We ran G₀W₀@r2SCAN (with r2SCAN's spin-orbit coupling added) on BiRuTe (space group #14) and found that its theoretical least direct gap by G0W0 with spin-orbit coupling is 0.84 eV and its theoretical excess of the least direct gap over the band gap by G0W0 with spin-orbit coupling is 0.30 eV.

When wurtzite LaN (space group P63mc) is calculated with G₀W₀@r2SCAN (with r2SCAN's spin-orbit coupling added), the theoretical least direct gap by G0W0 with spin-orbit coupling is 2.54 eV and the theoretical excess of the least direct gap over the band gap by G0W0 with spin-orbit coupling is 0.11 eV.

We ran G₀W₀@r2SCAN (with r2SCAN's spin-orbit coupling added) on KLuO2 (space group #166) and found that its theoretical least direct gap by G0W0 with spin-orbit coupling is 5.92 eV and its theoretical excess of the least direct gap over the band gap by G0W0 with spin-orbit coupling is 0.00 eV.

We ran G₀W₀@r2SCAN (with r2SCAN's spin-orbit coupling added) on SrPbS2 (space group P4/mmm) and found that its theoretical least direct gap by G0W0 with spin-orbit coupling is 0.94 eV and its theoretical excess of the least direct gap over the band gap by G0W0 with spin-orbit coupling is 0.00 eV.

When HgCd3Te4 (space group Pmn21) is calculated with G₀W₀@r2SCAN (with r2SCAN's spin-orbit coupling added), the theoretical least direct gap by G0W0 with spin-orbit coupling is 1.06 eV and the theoretical excess of the least direct gap over the band gap by G0W0 with spin-orbit coupling is 0.00 eV.

When Te4O9 (space group #148) is calculated with G₀W₀@r2SCAN (with r2SCAN's spin-orbit coupling added), the theoretical least direct gap by G0W0 with spin-orbit coupling is 4.30 eV and the theoretical excess of the least direct gap over the band gap by G0W0 with spin-orbit coupling is 0.14 eV.